Simulation summary

Task: estimate the r²SCAN+rVV10 result for CaLa4Te5 (I4/mmm).
Answer: electric field gradient (EFG) Vzz at calcium nuclei -0.29 ×10²¹ V/m², (Vxx − Vyy)/Vzz at the Ca site 0.00, Ca quadrupolar coupling magnitude 0.285 MHz and highest ν_NQR(Ca) 0.061 MHz

Q: What does r2SCAN give for LaSc2Ag2Sn2 (No. 166)?
A: The electric field gradient (EFG) Vzz at lanthanum nuclei is -1.19 ×10²¹ V/m², the (Vxx − Vyy)/Vzz at the La site is 0.00, the La quadrupolar coupling magnitude is 5.91 MHz, the highest ν_NQR(La) is 1.27 MHz, the electric field gradient (EFG) Vzz at scandium nuclei is 0.52 ×10²¹ V/m² and the (Vxx − Vyy)/Vzz at the Sc site is 0.00.